At the PBEsol level, Cu2Al2SeSTe2 [C2, monoclinic] shows a unit-cell volume of 369.5 Å³ and a number of formula units Z of 2.

At the r2SCAN level, GeN [P3m1, trigonal] shows a cell volume V of 58.52 Å³ and a number of formula units Z of 2.

According to HSE06, In3AuAl3Ge2 [P-62m, hexagonal] has a unit-cell volume of 180.9 Å³, a number of atoms in the cell of 9 and a volume per atom of 20.10 Å³.

According to PBEsol, Fe3PdB2 [Fmm2] has a conventional cell volume (24 atoms) of 228.5 Å³ and a volume per atom of 9.522 Å³.

According to SCAN, tetragonal perovskite barium titanate has a cell volume (5 atoms) of 65.04 Å³ and a volume per atom of 13.01 Å³.

At the MACE-MPA-0+D3(BJ) (machine-learned potential) level, Sc2CdSnO6 [P-6m2, hexagonal] shows a unit-cell volume of 133.3 Å³ and a number of atoms in the cell of 10.

According to rVV10, zinc gallium telluride [R-3m, rhombohedral] has a unit cell volume (hexagonal axes) of 656.1 Å³ and a number of formula units Z of 3.

At the PBE level, NbNiB [Cmcm, orthorhombic] shows a cell volume (12 atoms) of 135.1 Å³.

At the LDA level, InAl5PSb5 [P3m1] shows a volume of the unit cell of 337.7 Å³ and a number of formula units Z of 1.

At the PBE+D3 level, NaCl-type silver fluoride shows a volume of the unit cell (8 atoms) of 125.4 Å³.

At the r2SCAN+rVV10 level, In4C6Te5 [R3m] shows a unit cell volume (hexagonal axes, 45 atoms) of 1114 Å³.

At the r2SCAN level, Y2Pd4InAl [P-3m1] shows a cell volume of 155.9 Å³ and a number of formula units Z of 1.

At the LAK level, skutterudite iridium triantimonide shows a unit cell volume of 850.6 Å³, a number of atoms in the cell of 32 and a volume per atom of 26.58 Å³.

At the r2SCAN level, Al2BP3 [I-4m2, tetragonal] shows a cell volume (12 atoms) of 208.5 Å³.

According to MACE-MPA-0 (machine-learned potential), SnGe [Cm, monoclinic] has a unit cell volume of 347.7 Å³ and a number of formula units Z of 6.

At the r2SCAN level, Pd4CuGa [Cmmm, orthorhombic] shows a cell volume V (Z = 2) of 169.2 Å³ and a volume per atom of 14.10 Å³.

At the r2SCAN level, LiBi2VO6 [R3, rhombohedral] shows a unit cell volume (hexagonal axes) of 373.2 Å³ and a number of atoms in the cell of 30.

According to PBEsol, Cs2NiBi2 [Cmcm] has a volume of the unit cell of 753.9 Å³, a number of formula units Z of 4 and a volume per atom of 37.70 Å³.

At the PBEsol level, CoRuNiGa3 [I4/mmm, tetragonal] shows a unit cell volume of 294.9 Å³ and a number of formula units Z of 4.

At the r2SCAN+D4 level, aluminum arsenite [P-31c, trigonal] shows a conventional cell volume of 247.6 Å³ and a number of formula units Z of 4.

According to PBEsol, Ti2CuPdAl2 [C2/m, monoclinic] has a volume of the unit cell (12 atoms) of 177.6 Å³.

At the PBEsol level, AuCu5Sn2 [Pmm2] shows a volume of the unit cell (Z = 1) of 117.6 Å³.

According to PBE, Ga3PAs2 [Imm2, orthorhombic] has a unit cell volume (Z = 2) of 272.3 Å³.

According to PBE, Ti4FeCo5Ga2 [Amm2, orthorhombic] has a cell volume of 310.8 Å³ and a number of atoms in the cell of 24.